Within r2SCAN+rVV10 and r2SCAN, orthorhombic selenium dioxide (SeO2) [P2_12_12_1] is found to have a frequency of the strongest Raman-active phonon of 891 1/cm, a percentage of the total Raman spectral area in the strongest line of 33, a Raman scattering efficiency of the most intense mode of 1200 ×10⁻⁹ per cm per sr, a differential Raman cross section per unit volume summed over all lines of 3600 ×10⁻⁹ per cm per sr and an isotropic average of the electronic dielectric tensor of 4.03.

Within DFT (r2SCAN), La3YO6 [Ia-3] is found to have a frequency of the strongest Raman-active phonon of 309 1/cm, a percentage of the total Raman spectral area in the strongest line of 48, a Raman scattering efficiency of the most intense mode of 240 ×10⁻⁹ per cm per sr, a differential Raman cross section per unit volume summed over all lines of 500 ×10⁻⁹ per cm per sr and an isotropic average of the electronic dielectric tensor of 3.96.

BaSbAsO6 [P312] was studied in DFT (r2SCAN), where its frequency of the strongest Raman-active phonon equals 700 1/cm, its percentage of the total Raman spectral area in the strongest line equals 76, its Raman scattering efficiency of the most intense mode equals 220 ×10⁻⁹ per cm per sr, its differential Raman cross section per unit volume summed over all lines equals 280 ×10⁻⁹ per cm per sr and its isotropic average of the electronic dielectric tensor equals 3.29.

MgCd2Te3 [Cc] was studied in r2SCAN+rVV10 and r2SCAN, where its frequency of the strongest Raman-active phonon equals 55 1/cm, its percentage of the total Raman spectral area in the strongest line equals 33, its Raman scattering efficiency of the most intense mode equals 200 ×10⁻⁹ per cm per sr, its differential Raman cross section per unit volume summed over all lines equals 590 ×10⁻⁹ per cm per sr and its isotropic average of the electronic dielectric tensor equals 6.44.

Within r2SCAN+rVV10 and r2SCAN, molybdenum trioxide-II is found to have a frequency of the strongest Raman-active phonon of 785 1/cm, a percentage of the total Raman spectral area in the strongest line of 49, a Raman scattering efficiency of the most intense mode of 4100 ×10⁻⁹ per cm per sr, a differential Raman cross section per unit volume summed over all lines of 8400 ×10⁻⁹ per cm per sr and an isotropic average of the electronic dielectric tensor of 5.07. In the lab, MoO3 (Pnma) shows an electronic permittivity of 5.31.

Within r2SCAN+rVV10 and r2SCAN, trigonal WMo2Se2S4 [P3m1] is found to have a frequency of the strongest Raman-active phonon of 255 1/cm, a percentage of the total Raman spectral area in the strongest line of 30, a Raman scattering efficiency of the most intense mode of 1300 ×10⁻⁹ per cm per sr, a differential Raman cross section per unit volume summed over all lines of 4300 ×10⁻⁹ per cm per sr and an isotropic average of the electronic dielectric tensor of 11.34.